{"compound": "BaAl4SeS6", "space_group": "P1", "system": "large pair separation", "method": "DD-RSH-CAM", "calculated widest gap near the Fermi level [eV]": 4.696, "calculated gap between filled and empty levels [eV]": 4.696}
{"compound": "Ba3WO6", "space_group": "C2/m", "system": "conduction electrons", "method": "r2SCAN + SOC", "Seebeck coefficient at 900 K (doping 1e+18 per cm³) [μV/K]": -684, "Seebeck coefficient at 900 K (doping 1e+19 per cm³) [μV/K]": -487, "Seebeck coefficient at 900 K (doping 1e+20 per cm³) [μV/K]": -296, "Seebeck coefficient at 900 K (doping 1e+21 per cm³) [μV/K]": -135}
{"compound": "Ca2Ni3AgAs4", "space_group": "P-4m2", "method": "r2SCAN meta-GGA", "elastic constant (C11) [GPa]": 143, "elastic constant (C12) [GPa]": 71.7, "elastic constant (C13) [GPa]": 77.1, "elastic constant (C33) [GPa]": 162, "elastic constant (C44) [GPa]": 42.2, "elastic constant (C66) [GPa]": 30.5}
{"compound": "Si2CN4", "space_group": "Pc", "system": "Pd replacing Si (PdSi), 1 in every 8 substituted", "method": "HSE06 hybrid DFT", "remark": "doubtful: it includes the strain energy of another functional's geometry", "substitution energy [eV]": 8.1}
{"compound": "stannite Cu2ZnGeSe4", "space_group": "I-42m", "system": "Pr on Cu's site, in the growth that favours it most", "method": "r2SCAN with HSE06 band edges", "remark": "further charges may be stable", "formation energy with Fermi level at valence band top (charge +2) [eV]": 2.11, "formation energy with Fermi level at valence band top (charge +1) [eV]": 2.82, "formation energy with Fermi level at valence band top (charge 0) [eV]": 3.46}
{"compound": "half-Heusler MnPdSb", "method": "r2SCAN meta-GGA", "remark": "metallic, and in good metals electrons carry most of the heat", "bulk over shear modulus": 3.50, "longitudinal sound speed [km/s]": 4.24, "transverse sound speed [km/s]": 1.93, "mean sound speed [km/s]": 2.17, "Debye temperature [K]": 239, "minimum lattice thermal conductivity [W/(m K)]": 0.61}
{"compound": "SnW3(PO4)6", "space_group": "P1", "method": "r2SCAN+U", "formation energy [eV/atom]": -2.3}
{"compound": "Y3NTe3", "space_group": "P21/c", "system": "Te and Y on each other's sites, charge: 0", "method": "r2SCAN+rVV10", "remark": "ends as another defect, in which an exchanged atom lies far from the site that it was given", "energy to exchange two nearby atoms [eV]": 5.64}
{"compound": "Mg2BeN2", "space_group": "I4/mmm", "method": "HSE06 hybrid DFT", "calculated least direct gap [eV]": 2.67}
{"compound": "AgMnSeF2", "space_group": "P4/mmm", "method": "r2SCAN meta-GGA", "states at the Fermi level per eV per atom of its element (Ag 4d)": 0.12, "states at the Fermi level per eV per atom of its element (Mn 3d)": 0.34, "states at the Fermi level per eV per atom of its element (Se 4p)": 0.50, "states at the Fermi level per eV per atom of its element (F 2p)": 0.061}
{"compound": "HfSn on top of AlGaN2(000-1)", "method": "r2SCAN with HSE06 band edges", "remark": "this method failed its lab check", "electron barrier [eV]": 1.74, "hole barrier [eV]": 2.44}
{"compound": "SrRh2(SeO3)4", "space_group": "P2/m", "method": "r2SCAN meta-GGA", "electrons per atom (filled shells, Rh 4d)": 7.2, "band centre from the valence band top (filled shells, Rh 4d) [eV]": -2.28, "electrons per atom (filled shells, Se 4p)": 2.1, "band centre from the valence band top (filled shells, Se 4p) [eV]": -5.99, "electrons per atom (filled shells, O 2p)": 4.7, "band centre from the valence band top (filled shells, O 2p) [eV]": -4.11}
{"compound": "BiZrO4", "space_group": "P-1", "system": "(010)-oriented surface, outermost layer a half-occupied layer of O, subsurface a half-occupied layer of O and Bi, from the bulk band edges", "method": "HSE06 hybrid DFT", "surface electron affinity [eV]": 4.0}
{"compound": "AgAlP2S6", "space_group": "Fdd2", "system": "P vacancy (VP), at the defect's most favorable μ limit", "method": "r2SCAN with HSE06 band edges", "formation energy with Fermi level at valence band top (charge +1) [eV]": 1.41, "formation energy with Fermi level at valence band top (charge 0) [eV]": 2.36, "formation energy with Fermi level at valence band top (charge -1) [eV]": 4.04}
{"compound": "V6NiSi", "space_group": "Pm-3", "method": "r2SCAN meta-GGA", "calculated band gap [eV]": 0.0}
{"compound": "ScMnRhPt", "space_group": "F-43m", "method": "r2SCAN meta-GGA", "density [g/cm³]": 10.5}
{"compound": "AgVO3·H2O", "space_group": "Pnma", "system": "O vacancy (Vac_O), Wyckoff position 4c at (0.45, 0.25, 0.84)", "method": "r2SCAN+rVV10 with HSE06 band edges", "zero phonon line (hole capture at charge 0) [eV]": 1.75, "relaxation energy (hole capture at charge 0) [eV]": 1.08, "emission peak if radiative (hole capture at charge 0) [eV]": 0.67, "emission width at 300 K (hole capture at charge 0) [eV]": 0.57}
{"compound": "α-Na2B12H12", "method": "r2SCAN meta-GGA", "hole mass (at 7° from the normal to the ab plane) [m_e]": 4.7, "hole mass (along b) [m_e]": 9.3, "hole mass (at 7° from a) [m_e]": 14}
{"compound": "BaCuAl2", "space_group": "Cmcm", "method": "r2SCAN meta-GGA", "field gradient Vzz (Ba) [×10²¹ V/m²]": 15.1, "field gradient's asymmetry (Ba)": 0.64, "quadrupole coupling size (Ba) [MHz]": 86.0, "highest NQR line (Ba) [MHz]": 45.9, "field gradient Vzz (Cu) [×10²¹ V/m²]": 2.08, "field gradient's asymmetry (Cu)": 0.90}
{"compound": "K4IO5", "space_group": "I4", "method": "r2SCAN meta-GGA", "electron mass (in the ab plane) [m_e]": 5.8, "electron mass (along c) [m_e]": 2.6}
{"compound": "GdScS3", "space_group": "Pnma", "system": "(121)-oriented surface, outermost layer S, subsurface 2 S, S and S", "method": "r2SCAN meta-GGA", "calculated gap at face [eV]": 2.09}
{"compound": "Cd3(BO3)(PO4)", "space_group": "Pna21", "method": "HSE06 hybrid DFT", "calculated band gap [eV]": 3.9}
{"compound": "InHf3F15", "space_group": "R-3c", "method": "r2SCAN meta-GGA", "electronic permittivity": 2.55, "ionic permittivity": 6.16, "refractive index": 1.60, "birefringence": 0.001, "reflectance below the gap": 0.053, "electronic polarisability [Å³ per formula unit]": 18.9}
{"compound": "TiW7", "space_group": "P4/mmm", "method": "r2SCAN meta-GGA", "bulk modulus [GPa]": 291}